1. In₅AgS₈ in Pmma, ISPIN = 1: DFT (r2SCAN) shear modulus 23.9 GPa, Young's modulus 64.5 GPa
2. Ca2AgAl4Si3 in P-4m2: DFT (r2SCAN) interband ε2 (0.5 eV) 49, interband ε2 (0.75 eV) 26, interband ε2 (1 eV) 20, interband ε2 (1.25 eV) 17, interband ε2 (1.5 eV) 24, interband ε2 (2 eV) 20
3. CdAgLaSb₂ in P3m1: PET-OMAD-S (machine-learned potential) lowest optical phonon at the zone centre (negative if imaginary) 41.94 cm⁻¹
4. SnH₅C₂PO₃ in Cc: DFT (r2SCAN) (remark: signs depend on the cell's orientation) second-harmonic coefficient (d31) -1.20 pm/V, second-harmonic coefficient (d12) 0.74 pm/V, second-harmonic coefficient (d13) -0.59 pm/V, second-harmonic coefficient (d11) 0.32 pm/V, second-harmonic coefficient (d32) -0.16 pm/V, second-harmonic coefficient (d33) 0.06 pm/V
5. SnCdSe₂ in P-1, neutral Sn self-interstitial, pure-element reservoirs, 24-atom supercell: DFT-PBEsol formation energy 2.3 eV
6. S₅₀Te₃₇Sb₈Ge₅ glass: r2SCAN+rVV10 (remark: a learned potential made the glass; this method failed its lab check; its conductivities tend to be low) Allen-Feldman thermal conductivity at 300 K 0.147 W/(m K), thermal diffusivity at 300 K 0.115 mm²/s
7. FePS₃ in C2/m: r2SCAN+rVV10 electron mass within layers 9.4 m_e, electron density of states mass 19 m_e, effective density of conduction states at 300 K 2.1e+21 per cm³, distance to the next conduction band of its spin 0.13 eV, hole mass 6.8 m_e, hole mass within layers 4.7 m_e
8. BiAgS₂ in I4₁/amd: DFT (r2SCAN) field gradient Vzz (Ag) 4.91 ×10²¹ V/m², field gradient's asymmetry (Ag) 0.00, field gradient Vzz (Bi) -7.77 ×10²¹ V/m², field gradient's asymmetry (Bi) 0.00, quadrupole coupling size (Bi) 79.3 MHz, highest NQR line (Bi) 13.2 MHz